TbRh2Si2 (space group I4/mmm); r²SCAN; plasma frequency 4.38 eV; rms Fermi velocity 5.29 ×10⁵ m/s; resistivity times mean free path 15.3 ×10⁻¹⁶ Ω m²; lowest plasma frequency 3.79 eV; highest plasma frequency 5.36 eV; resistivity times mean free path along best axis 10.9 ×10⁻¹⁶ Ω m²
3R-S2W (space group R3m, no. 160); GW (G0W0@r2SCAN); computed band gap 1.58 eV; vs measured: optical gap 2.07 eV (3R)
AgAuCa4Pd2 (space group R-3m, no. 166); r²SCAN; mean interband ε2 from 800 to 2500 nm 18
ordered In0.4Ga0.6P0.4As0.6 (space group Imm2, no. 44), (001) in-plane biaxial strain of +2%; GGA-PBEsol; lowest optical phonon at the zone centre (negative if imaginary) 49.22 cm⁻¹
Ge2La2NiPd (space group P-6m2, no. 187); r²SCAN; volume 22.3 Å³/atom
cubic diamond (C), O_C-S_C associate; r²SCAN (remark: O_C–S_C(0) has rearranged away from the named sites); binding energy (positive if they attract) (O_C(0) + S_C(0) → O_C–S_C(0)) 5.78 eV
hollandite-type AgMn4O8; r2SCAN+U; net magnetic moment 1.00 μB/atom
Ga2Hf5N3 (space group R-3m); r²SCAN; states at the Fermi level per eV per atom of its element (Ga 4s) 0.013; states at the Fermi level per eV per atom of its element (Ga 4p) 0.14; states at the Fermi level per eV per atom of its element (Hf 5d) 0.47; states at the Fermi level per eV per atom of its element (N 2p) 0.065